Computed values

## tetragonal Rh5Ir3 (space group P4/mmm)
DFT (r2SCAN) results
Fermi-level DOS including spin-orbit effects: 1.09 per eV per atom
E_coh with spin-orbit coupling: 5.71 eV/atom

## orthorhombic B2NP (space group Pmn21), -0.75% [010] uniaxial strain
DFT (PBEsol) results
lowest ω_opt(Γ) (< 0 if imaginary): 207.4 1/cm
lattice thermal conductivity (κ_xx + κ_yy + κ_zz)/3 at room temperature: 80.55 W/m·K
isotopically pure lattice thermal conductivity κ_pure at room temperature, averaged over x, y and z: 85.48 W/m·K

## monoclinic Sr2RhTiO6 (space group C2/m)
DFT (r2SCAN) results
cell volume per atom: 12 Å³ per atom

## TaPd5Zn (space group P4/mmm)
DFT (r2SCAN) results
ΔH_f: -0.5 eV/atom

## orthorhombic Sc11Ir4In9 (space group Cmmm)
DFT (r2SCAN) results
average QTAIM atomic volume of Sc: 12.1 Å³
average QTAIM atomic volume of Ir: 26.8 Å³
average QTAIM atomic volume of In: 28.5 Å³

## PaOsSn (space group P-62m)
DFT (r2SCAN) results
tin electric field gradient (V_zz): -7.66 ×10²¹ V/m²
Sn quadrupolar asymmetry parameter η_Q: 0.26

## tetragonal LuCoSi (space group P4/nmm)
DFT (r2SCAN) results
cell volume per atom: 16 Å³ per atom

## tetragonal Mn2IrCo2PdGa2 (space group P-4m2), -1.2% isotropic strain within the (001) plane
PET-OMat-S (machine-learned potential) results
cell volume per atom: 13 Å³ per atom

## cubic Pb2AlNbO6 (space group Fm-3m)
OFR2 results
electron band mass: 0.60 m_e

## tetragonal Ta4N5 (space group I4/m), (101) slab, N termination above Ta
DFT (r2SCAN) results
displacement of surface nitrogen atoms away from the middle of the slab: -0.12 Å

## In2AlVO6 (space group R3)
r²SCAN+U results
shear modulus G: 75.0 GPa
modulus of elasticity in tension: 199 GPa
negative ratio of transverse to axial strain: 0.33
mass per unit volume: 6.23 g/cc
bulk modulus (K): 189 GPa
elastic anisotropy (universal index): 0.57

## SrLa3VO8 (space group Cmcm)
hybrid DFT (HSE06) results
computed band gap: 4.1 eV

## monoclinic B2Al2NAsP2 (space group C2)
DFT (r2SCAN) results
cell volume per atom: 14 Å³ per atom

## orthorhombic Li3Pd2Sn (space group Fddd)
DFT (r2SCAN) results
real relative permittivity (n² − k²) at 633 nm: -7.7
imaginary permittivity ε″ at 633 nm: 14

## hexagonal MgNi3Si2 (space group P6/mmm)
DFT (r2SCAN) results
cell volume per atom: 13 Å³ per atom

## orthorhombic ScHfPt4Si2 (space group Amm2)
hybrid DFT (HSE06) results
computed band gap: 0.0 eV

## Pd2InF8 (space group C2/m)
r²SCAN+rVV10 results
remark: has imaginary modes; without LO-TO splitting
maximum zone-center phonon frequency (no LO-TO splitting): 602 1/cm

## Mg2TaN3 (space group Cmc21), holes
HSE06 with spin–orbit coupling results
thermopower at 900 K for a doping level of 1e+18 cm⁻³: 817 μV/K
thermopower at 900 K for a doping level of 1e+19 cm⁻³: 619 μV/K
thermopower at 900 K for a doping level of 1e+20 cm⁻³: 421 μV/K
thermopower at 900 K for a doping level of 1e+21 cm⁻³: 227 μV/K

## monoclinic AgCuIn2Te2Se2 (space group C2), (11-1) slab, Ag termination above Te, from the bulk band edges
hybrid DFT (HSE06) results
valence band maximum below the vacuum level: 5.4 eV

## trigonal Zr3NbAl2N2 (space group P3m1)
PET-MAD-S 1.6 (machine-learned potential) results
ΔH_f: -1.1 eV/atom

## tetragonal CaPt3Ge (space group P4/nmm)
r²SCAN+rVV10 results
ΔH_f: -0.8 eV/atom

## orthorhombic Zr3NiIr2ZnIn2 (space group Amm2)
DFT (r2SCAN) results
reflectivity (450 nm): 52 %
reflectivity (550 nm): 55 %
reflectivity (633 nm): 54 %
reflectivity (650 nm): 54 %

## pyrophyllite dehydroxylate (Al2Si4O11)
rVV10 results
lowest ω_opt(Γ) (< 0 if imaginary): 72.29 1/cm

## Rb3Ag2HgF9 (space group P-3m1)
DFT (r2SCAN) results
ΔH_f: -2.1 eV/atom

## chalcopyrite silver selenogallate (space group I-42d), holes in the valence band
r²SCAN with spin–orbit coupling results
remark: The undoped crystal's own electrons and holes change the coefficient by 10 μV/K or more up to 10¹⁸ per cm³ at 900 K, and the second set's often at heavier doping and lower temperature too. Those values hang on the gap, and on giving electrons and holes the same relaxation time. r2SCAN usually makes a gap too narrow. HSE06 gives these bands a gap of 1.37 eV
(PF/τ)_max (300 K, abs(S) ≥ 100 μV/K): 8.3 ×10¹⁰ W/(m K² s)

## hexagonal FrAs4O6I (space group P6/mmm)
r²SCAN+rVV10 results
mean Bader charge on francium atoms: 0.93 e
mean Bader charge on arsenic atoms: 1.73 e
mean Bader charge on oxygen atoms: -1.21 e
mean Bader charge on iodine atoms: -0.60 e

## Mg2GeSe4 (space group Pnma), at 300 K
DFT (r2SCAN) results
heat-carrier mean free path (median): 38 nm
median group velocity v_g of the heat carriers: 2.2 km/s
median phonon lifetime (heat-carrying modes): 15 ps

## PtCu5 (space group C2/m)
DFT (r2SCAN) results
Fermi-level DOS including spin-orbit effects: 0.31 per eV per atom
E_coh with spin-orbit coupling: 4.20 eV/atom

## orthorhombic Ca3Sn2O7 (space group Cmc21), holes in the valence band
r²SCAN with spin–orbit coupling results
remark: The holes are so heavy that they may hop rather than move in bands, which the calculation assumes
(S²σ/τ)_max at room temperature: 8.9 ×10¹⁰ W/(m K² s)
(S²σ/τ)_max at T = 600 K: 9.3 ×10¹⁰ W/(m K² s)
(S²σ/τ)_max at T = 900 K: 8.6 ×10¹⁰ W/(m K² s)

## monoclinic Y3BiO3 (space group C2/m)
HSE06 with spin–orbit coupling results
undoped thermopower S at 600 K with relaxation time inversely proportional to the DOS: 638 μV/K
undoped thermopower S at 900 K with relaxation time inversely proportional to the DOS: 450 μV/K

## monoclinic LaScHfO5 (space group C2/m)
DFT (r2SCAN) results
mass per unit volume: 6.76 g/cc
cohesive energy E_c: 7.36 eV/atom

## monoclinic NaBaBO3 (space group C2/m)
DFT (r2SCAN) results
ΔH_f: -2.7 eV/atom